Calculated properties

With AM05, we obtain for CaAg2Te2 [P-3m1] an electron effective mass of 0.12 m_e.

Calculations on Na3SrEu2BiSb2 [Amm2] with r2SCAN+rVV10 yield an electron effective mass of 0.25 m_e.

Calculations on Ag3Zr2F14 [P-1] with r2SCAN yield an electron effective mass of 4.90 m_e.

With r2SCAN, we obtain for Zn2MnS3 [Cc] an electron effective mass of 0.86 m_e.

With r2SCAN+rVV10, we obtain for ZrSeS [P21/m] an electron effective mass of 0.74 m_e.

With r2SCAN, we obtain for Sr3Ga3SbSi2O14 [P321] an electron effective mass of 0.45 m_e.

With rVV10, we obtain for MgBeSn2As4 [I-4] (remark: doubtful: the gap is so narrow that the bands may be inverted) an electron effective mass of 0.03 m_e.

Calculations on Nb2AsS10 [P21212] with r2SCAN+rVV10 yield an electron effective mass of 1.10 m_e.

Calculations on BaMgBiI [R-3m] with r2SCAN+rVV10 yield an electron effective mass of 0.39 m_e.

Calculations on TlEuCl3 [Cmcm] with r2SCAN+rVV10 yield an electron effective mass of 0.51 m_e.

Calculations on LiMg2ReN4 [Pmn21] with r2SCAN yield an electron effective mass of 2.10 m_e.

With r2SCAN, we obtain for BaGaF5 [C2/c] an electron effective mass of 0.58 m_e.

Calculations on C7H7NO4 [Pna21] with r2SCAN+rVV10 yield an electron effective mass of 4.40 m_e.

Calculations on CsLiCe2S4 [Cmcm] with r2SCAN+rVV10 yield an electron effective mass of 1.00 m_e.

Calculations on FrCsRhF5 [Pmmm] with r2SCAN (remark: doubtful) yield an electron effective mass of 0.77 m_e.

Calculations on Zr6SnO2F22 [P63mc] with r2SCAN yield an electron effective mass of 29.00 m_e.

With mBEEF, we obtain for SrCaBiBr [R3m] an electron effective mass of 0.23 m_e.

With r2SCAN+rVV10, we obtain for C15H13NO7S [P-1] an electron effective mass of 14.00 m_e.

Calculations on LiHg2AlSe4 [I-4] with vdW-DF3-opt2 yield an electron effective mass of 0.12 m_e.

With r2SCAN, we obtain for Be2HgZn2Se5 [R3m] (+1.5% [11-20] uniaxial strain, lateral dimensions fixed) an electron effective mass of 0.15 m_e.

Calculations on Zn2Fe2OTe3 [P-4m2] with r2SCAN yield an electron effective mass of 1.70 m_e.

Calculations on SrTaAsO6 [P312] with HSE06 yield an electron effective mass of 0.62 m_e.

Calculations on Al5As3Sb2 [Imm2] with r2SCAN yield an electron effective mass of 0.33 m_e.

Calculations on In4Al3P6Bi [Cm] with PBEsol yield an electron effective mass of 0.08 m_e.

Calculations on KVO3 [Pbcm] with r2SCAN yield an electron effective mass of 5.20 m_e.

With r2SCAN+rVV10, we obtain for C14H13N3O4S [P-1] an electron effective mass of 11.00 m_e.

Calculations on AcVO4 [I41/amd] with r2SCAN yield an electron effective mass of 1.30 m_e.

With r2SCAN+rVV10, we obtain for OsC3O3Cl2 [C2/m] an electron effective mass of 3.40 m_e.

With r2SCAN+rVV10, we obtain for Fr3RhCl6 [C2/m] an electron effective mass of 1.30 m_e.

Calculations on TlReF6 [R-3m] with r2SCAN yield an electron effective mass of 10.00 m_e.

With r2SCAN+rVV10, we obtain for KSmGeSe4 [P21] an electron effective mass of 1.20 m_e.

With r2SCAN+rVV10, we obtain for Li3ZrCl7 [Cm] an electron effective mass of 6.70 m_e.